- Y4ZnAl3 [Imm2]: r2SCAN meta-GGA enthalpy of formation -0.43 eV/atom
- TaNi2Zn [Fm-3m]: r2SCAN meta-GGA mean Ta Bader volume 13.5 Å³, mean Ni Bader volume 13.0 Å³, mean Zn Bader volume 11.8 Å³
- YNi6Pd6 [Immm]: r2SCAN with spin–orbit coupling spin contribution to the magnetization 0.35 T
- TbIr3B2 [P6/mmm], holes: HSE06 hybrid DFT Seebeck coefficient at 600 K and a carrier concentration of 1e+18 cm⁻³ -10 μV K⁻¹, Seebeck coefficient at 600 K and a carrier concentration of 1e+19 cm⁻³ -10 μV K⁻¹, Seebeck coefficient at 600 K and a carrier concentration of 1e+20 cm⁻³ -10 μV K⁻¹, Seebeck coefficient at 600 K and a carrier concentration of 1e+21 cm⁻³ -9 μV K⁻¹
- Pd7Ga3 [C2/m]: r2SCAN meta-GGA Pd a-axis RMS displacement at 298 K 0.083 Å, square root of the b-axis mean-square displacement of Pd at 298 K 0.082 Å, root-mean-square displacement of palladium along the c axis at 298 K 0.086 Å, Ga a-axis RMS displacement at 298 K 0.089 Å, square root of the b-axis mean-square displacement of Ga at 298 K 0.082 Å, root-mean-square displacement of gallium along the c axis at 298 K 0.108 Å
- rock-salt CaTe [Fm-3m], electrons: HSE06 with spin–orbit coupling Seebeck coefficient at room temperature and a carrier concentration of 1e+18 cm⁻³ -477 μV K⁻¹, Seebeck coefficient at room temperature and a carrier concentration of 1e+19 cm⁻³ -282 μV K⁻¹, Seebeck coefficient at room temperature and a carrier concentration of 1e+20 cm⁻³ -112 μV K⁻¹, Seebeck coefficient at room temperature and a carrier concentration of 1e+21 cm⁻³ -28 μV K⁻¹
- RbK3Au2Sb2 [Pm]: r2SCAN+rVV10 m*h (13° off [101]) 1.6 m_e, effective mass of holes in the b direction 1.6 m_e, m*h (16° off [10−1]) 3.3 m_e
- K3Li2F6 [Fmmm]: r2SCAN meta-GGA net spin moment 0.09 μ_B/atom
- Li2C2 [Immm], 300 K: r2SCAN meta-GGA cubic force at classical thermal amplitudes (% of harmonic) 23
- Ba4PdP2 [I-42d]: r2SCAN+rVV10 net spin moment 0.00 μ_B/atom
- Li3NiCoMnO6 [C2]: AM05 atomic volume 8.3 Å³/atom
- Hf4C2BiSb [P-6m2]: r2SCAN meta-GGA principal EFG component Vzz at the Sb site -16.2 ×10²¹ V/m², ηQ(Sb) 0.00, unsigned quadrupole coupling constant (QCC) of Sb 213 MHz, frequency of the uppermost Sb NQR line 63.8 MHz
- NaCuSe2 [Pnnm], temperature: 600, bands: hse06, carriers: holes, doping: 19: AMSET without the carriers' screening of phonons (r2SCAN's bands fitted to HSE06's, with spin-orbit coupling) p-type carrier mobility at 600 K computed with AMSET 18 cm2/V·s, AMSET hole mobility along the second-best axis at 600 K 19 cm2/V·s, fraction of hole scattering due to polar phonons in the pure crystal at 600 K 83 %, intrinsic hole–polar-phonon scattering rate at 600 K 76.7 per ps, hole drift mobility μ computed using AMSET at a carrier density of 10¹⁹ cm⁻³ and 600 K 14 cm2/V·s, electrical conductivity σ computed with AMSET for 10¹⁹ cm⁻³ hole doping at 600 K 22 S/cm
- V4CrFe [C2/m]: r2SCAN meta-GGA G 88.1 GPa, modulus of elasticity 218 GPa, Poisson's ratio ν 0.24, ρ_calc 6.90 g/cm³, bulk modulus (K) 137 GPa, universal elastic anisotropy (AU) 0.30
- SrLa5Zn4 [P4/mmm]: r2SCAN meta-GGA G 19.4 GPa, modulus of elasticity 48.8 GPa, Poisson's ratio ν 0.26, ρ_calc 5.69 g/cm³, bulk modulus (K) 33.6 GPa, universal elastic anisotropy (AU) 0.34
- zinc-blende InSb [F-43m], Zn-on-In substitution, optimal growth conditions for forming the defect: r2SCAN+rVV10 with HSE06 band edges defect formation energy at mid-gap 0.18 eV